We ran PBE+D3 on MgZnO2 in No. 156 and found that its unit cell volume is 48.26 Å³, its number of formula units Z is 1 and its volume per atom is 12.07 Å³.

When LaCuSnS3 in No. 62 is calculated with r2SCAN meta-GGA, the conventional cell volume (24 atoms) is 533.8 Å³ and the volume per atom is 22.24 Å³.

We ran r2SCAN meta-GGA on trinickel tellurate in No. 146 (remark: not the ground state) and found that its cell volume (hexagonal axes) is 310.3 Å³ and its number of atoms in the cell is 30.

We ran PET-OMat-S (machine-learned potential) on Pd2Pt4Ge3 in No. 38 and found that its cell volume V is 284.5 Å³ and its number of formula units Z is 2.

When WSeTe in No. 186 is calculated with optB88-vdW, the cell volume (Z = 2) is 144.9 Å³.

When Sr2Ge3Se8 in No. 12 is calculated with DFT-LDA, the cell volume V (Z = 2) is 670.6 Å³.

We ran r2SCAN meta-GGA on In2ZnSiO4 in No. 12 and found that its unit cell volume is 193.5 Å³, its number of formula units Z is 2 and its volume per atom is 12.10 Å³.

When Ga4NP3 in No. 38 is calculated with GFN1-xTB (tight binding), the volume of the unit cell is 324.4 Å³ and the number of atoms in the cell is 16.

We ran r2SCAN meta-GGA on namansilite (NaMnSi2O6) and found that its unit cell volume (40 atoms) is 424.0 Å³.

When FrCuO in Cmcm is calculated with PET-MAD-S 1.6 (machine-learned potential), the unit-cell volume is 332.8 Å³, the number of atoms in the cell is 12 and the volume per atom is 27.73 Å³.

We ran BEEF-vdW on LaSc2NO2 in No. 164 and found that its cell volume is 79.21 Å³ and its number of atoms in the cell is 6.

We ran r2SCAN+U on Ag2MnV2O8 in No. 8 and found that its volume of the unit cell (Z = 2) is 340.9 Å³.

We ran MACE-MPA-0+D3(BJ) (machine-learned potential) on lead dibromide in No. 136 and found that its unit-cell volume is 229.1 Å³, its number of formula units Z is 2 and its volume per atom is 38.19 Å³.

We ran DFT (PBEsol) on LaCoNiAs2 in I-4m2 and found that its unit cell volume (Z = 2) is 166.5 Å³ and its volume per atom is 16.65 Å³.

We ran PET-OMat-S (machine-learned potential) on Nb5VN3 in No. 8 and found that its unit cell volume is 239.5 Å³, its number of formula units Z is 2 and its volume per atom is 13.31 Å³.

When Pd2Ni6Ge7Si in No. 6 is calculated with DFT (PBEsol), the volume of the unit cell (16 atoms) is 218.5 Å³ and the volume per atom is 13.66 Å³.

When TiVMoCu in F-43m is calculated with DFT-LDA, the unit-cell volume (16 atoms) is 215.8 Å³ and the volume per atom is 13.49 Å³.

We ran PET-OMat-S (machine-learned potential) on LiPd4Au2Cd in No. 47 and found that its unit cell volume is 130.0 Å³, its number of formula units Z is 1 and its volume per atom is 16.25 Å³.

When ScAlN2 in No. 156 is calculated with MACE-MPA-0 (machine-learned potential), the cell volume is 49.73 Å³, the number of formula units Z is 1 and the volume per atom is 12.43 Å³.

When Sc4Pb5Ge3 in No. 8 is calculated with HSE06 hybrid DFT, the unit-cell volume (24 atoms) is 554.9 Å³.

We ran r2SCAN meta-GGA on Zr7N6F2 in No. 164 and found that its unit cell volume (15 atoms) is 188.7 Å³ and its volume per atom is 12.58 Å³.

We ran r2SCAN meta-GGA on Zr5Ag in No. 123 and found that its unit cell volume is 133.4 Å³ and its number of formula units Z is 1.

We ran optB86b-vdW on iodine bromide in No. 63 (remark: doubtful: it relaxed to a cell whose proportions differ from the given one's by over 8%) and found that its volume of the conventional unit cell (8 atoms) is 288.5 Å³ and its volume per atom is 36.06 Å³.

When Ti7CoCu8 in No. 25 is calculated with EAM (force field), the unit cell volume is 231.2 Å³, the number of atoms in the cell is 16 and the volume per atom is 14.45 Å³.

We ran DFT (PBEsol) on Sn4Ge7Si in No. 156 and found that its cell volume (12 atoms) is 315.1 Å³.

When VCrIr6 in No. 123 is calculated with r2SCAN meta-GGA, the unit cell volume is 111.1 Å³ and the number of atoms in the cell is 8.

When Zr4FeNi in No. 123 is calculated with HSE06 hybrid DFT (remark: doubtful), the volume of the unit cell is 115.8 Å³, the number of formula units Z is 1 and the volume per atom is 19.29 Å³.

We ran rev-vdW-DF2 on Sr2SeI2 in No. 12 and found that its unit cell volume (10 atoms) is 384.0 Å³.

We ran DFT (PBEsol) on Ba2CaNBi in No. 123 and found that its conventional cell volume (5 atoms) is 148.5 Å³ and its volume per atom is 29.70 Å³.

We ran r2SCAN meta-GGA on Mg4Al6OS12 in No. 217 and found that its cell volume V (46 atoms) is 1040 Å³.

When SrNi2(AsO4)2 in No. 148 is calculated with r2SCAN+U, the unit cell volume (hexagonal axes) is 471.1 Å³ and the number of atoms in the cell is 39.

We ran DFT-LDA on GaAlAs2 in No. 156 and found that its unit cell volume is 89.85 Å³ and its number of formula units Z is 1.